Computed values

r²SCAN gives LaYRhGa in Amm2 a volume of 24.2 Å³/atom.
r2SCAN+SOC predicts that electrons in MgHgSe2 in Pmn21 has a thermopower at 600 K for a doping level of 1e+18 cm⁻³ of -327 μV K⁻¹, a thermopower at 600 K for a doping level of 1e+19 cm⁻³ of -151 μV K⁻¹ and a thermopower at 600 K for a doping level of 1e+20 cm⁻³ of -49 μV K⁻¹.
r²SCAN predicts that La₈CuSi₂ in C2/m has a C46 of 0.8 GPa.
r2SCAN+rVV10 shifted to the HSE06 gap predicts that C₆H₆N₂O₄S in P2₁ has a n∞ of 1.77, an ion-clamped dielectric constant of 3.15, a real part of the complex refractive index at 589 nm of 1.82, a Δn(λ → ∞) of 0.388, a double refraction for 589 nm light of 0.437 and an Abbe number Vd of 21.
HSE06+SOC predicts that electrons in the conduction band of Cu₂ZnSiTe₂Se₂ in C2 has a (S²σ/τ)_max at T = 300 K of 5.2 ×10¹⁰ W/(m K² s), a (S²σ/τ)_max at T = 600 K of 16 ×10¹⁰ W/(m K² s) and a (S²σ/τ)_max at T = 900 K of 30 ×10¹⁰ W/(m K² s).
r²SCAN gives Ti₃NbAs₂ in Pmc2₁ an E_f of -0.89 eV/atom.
r²SCAN gives Y₂Cu₁₅Al₂ in R3̄m an electric field gradient (EFG) Vzz at yttrium nuclei of -0.20 ×10²¹ V/m², a ηQ(Y) of 0.00, an electric field gradient (EFG) Vzz at aluminum nuclei of -0.79 ×10²¹ V/m², a ηQ(Al) of 0.00, a magnitude of the Al quadrupole coupling constant of 2.82 MHz and a highest nuclear quadrupole resonance frequency of aluminum of 0.845 MHz.
r2SCAN+rVV10 predicts that P6₃/mcm Nb₅N₆(0001) deposited on I4/mmm In(101) has an ideal work of separation (W_sep) of 1.76 J/m2, a minimum atom–atom distance between film and substrate of 2.91 Å and a contact potential difference Φ(Nb₅N₆) − Φ(In) of -0.461 eV.
PBEsol+DMFT gives a substitutional Os impurity at the Fe site (Os(Fe)) (next to 8 Al) in ordered FeGa₀.₂₅Al₀.₇₅ in Pmmm (substituted fraction x = 1/16) a largest lasting magnetic moment of any d shell in the paramagnetic regime of 0.803 μB and a max. d-shell μ_inst of 1.831 μB.
r2SCAN+rVV10 predicts that KAlSnS₄ in I4̄ has a calculated smallest direct gap including spin–orbit coupling (SOC) of 3.39 eV.
HSE06 predicts that Cd₃SSe₂ in I4̄m2 has a calculated E_gap of 1.63 eV.
r2SCAN+rVV10 with HSE06 band edges predicts that the Fm3̄m NaBr(110)/Pm3̄m KMnF₃(110) heterojunction, coincidence cell 2 has a band offset VBM(NaBr) − VBM(KMnF₃) of -1.61 eV and a band offset CBM(NaBr) − CBM(KMnF₃) of -1.35 eV.
PBEsol gives Sc8Si in I4/mmm a c33 of 86.20 GPa, a c44 of 41.68 GPa, a Hill-averaged Poisson ratio of 0.293, a vL (polycrystal) of 5.628 km s⁻¹, a speed of sound (shear waves, polycrystal) of 3.043 km s⁻¹ and a Debye temperature derived from elastic moduli of 362.4 K.
r²SCAN gives K₂CdZrO₄ in I4̄ a lowest optical phonon frequency at Γ (imaginary shown as negative) of 81.71 1/cm, a relative permittivity εr (electronic contribution, averaged over directions) of 3.072, a zero-frequency electronic refractive index (directional average) of 1.753 and a signed birefringence (nε − nω) of -0.035.
HSE06 gives TiZn₃ in P6₃/mmc (remark: doubtful: it includes the strain energy of another functional's geometry) an E_f of -0.16 eV/atom.
r2SCAN+rVV10 predicts that Cu₂Ni₃S₄ in P321 (NM calculation) has a calculated E_gap of 0.00 eV.